DFT results

Compound  Symmetry  Functional  Remark  Result
Os₂ScO₆  No. 12  DFT-r2SCAN  -  unit cell volume 202.0 Å³; number of formula units Z 2
AgCa₂As  No. 225  r2SCAN+D3(BJ)  -  unit cell volume (Z = 4) 374.4 Å³
InSnTe3  P-31m  r2SCAN+rVV10  -  unit cell volume 344.4 Å³; number of atoms in the cell 10
W₆Si₃C₂N  No. 3  DFT-HSE06  -  unit cell volume (12 atoms) 154.5 Å³
Ba4SrMgN2Bi2  Cmmm  SevenNet-0 (machine-learned potential)  -  unit cell volume (Z = 2) 635.3 Å³
SnSi2  Cm  DFT-r2SCAN  -  unit cell volume 593.3 Å³; number of atoms in the cell 24
ordered Ge₀.₆₂₅Si₀.₃₇₅  No. 160  PET-OMAD-S (machine-learned potential)  -  unit cell volume (hexagonal axes, 24 atoms) 517.7 Å³
SnZn₂Mg₃  No. 123  PET-OMAD-S (machine-learned potential)  -  unit cell volume (6 atoms) 115.5 Å³
PdMgSr  No. 62  DFT-r2SCAN  -  unit cell volume 299.4 Å³; number of formula units Z 4
fluorite CdF₂  -  PET-OMat-S (machine-learned potential)  -  unit cell volume (Z = 4) 165.6 Å³; volume per atom 13.80 Å³
AlTi₂C MAX phase  -  r2SCAN+SOC  -  unit cell volume (Z = 2) 110.9 Å³
α2-AlTi₃  -  r2SCAN+rVV10  -  unit cell volume (Z = 2) 131.5 Å³
CdMg2O3  P3m1  DFT-PBE  -  unit cell volume 82.02 Å³; number of atoms in the cell 6
Bi₂PbTl  No. 187  DFT-r2SCAN  -  unit cell volume (4 atoms) 145.3 Å³
Al₅GaSbAs₅  No. 25  MACE-MPA-0 (machine-learned potential)  -  unit cell volume (12 atoms) 291.6 Å³
C₁₁H₁₃NO₄  No. 2  r2SCAN+rVV10  -  unit cell volume (58 atoms) 499.4 Å³
ScSiS₃  No. 148  r2SCAN+rVV10  -  unit cell volume (hexagonal axes) 634.5 Å³; number of atoms in the cell 30
Ru₃CaB₂  No. 191  DFT-r2SCAN  -  unit cell volume 79.14 Å³; number of atoms in the cell 6; volume per atom 13.19 Å³
In2AlAs3  P3m1  DFT-PBE  -  unit cell volume (Z = 2) 329.9 Å³; volume per atom 27.49 Å³
AlCd₂NaSe₃S  No. 8  MACE-MPA-0 (machine-learned potential)  -  unit cell volume (16 atoms) 442.8 Å³
Sr₂S₃  No. 2  DFT-HSE06  -  unit cell volume 130.5 Å³; number of atoms in the cell 5; volume per atom 26.09 Å³
elpasolite-type AlNaRb₂F₆  -  TPSS  -  unit cell volume 597.1 Å³; number of atoms in the cell 40
WPd12In3  P4/mmm  DFT-r2SCAN  -  unit cell volume (Z = 1) 251.0 Å³
CdZr₄  No. 139  r2SCAN+SOC  -  unit cell volume (10 atoms) 226.4 Å³; volume per atom 22.64 Å³
Co2VTe6  C2/m  r2SCAN+rVV10  -  unit cell volume 437.9 Å³; number of atoms in the cell 18
CdMnMg₂SeTe₃  No. 6  DFT-r2SCAN  not the ground state  unit cell volume (8 atoms) 254.5 Å³; volume per atom 31.81 Å³
fcc Ir  Fm-3m  DFT-PBE  -  unit cell volume (4 atoms) 58.05 Å³; volume per atom 14.51 Å³
K5CuSb2  R-3m  DFT (LDA)  -  unit cell volume (hexagonal axes, 24 atoms) 785.2 Å³
AuLa₂LiO₂Se₂  No. 115  DFT-HSE06  -  unit cell volume (8 atoms) 154.2 Å³
SnScZn₂  No. 123  PET-OMat-S (machine-learned potential)  -  unit cell volume 75.02 Å³; number of formula units Z 1
Cd₂CaP₂  No. 164  DFT-r2SCAN  -  unit cell volume 112.4 Å³; number of formula units Z 1
CaLa2SnO6  R-3  DFT-r2SCAN  -  unit cell volume (hexagonal axes) 434.7 Å³; number of atoms in the cell 30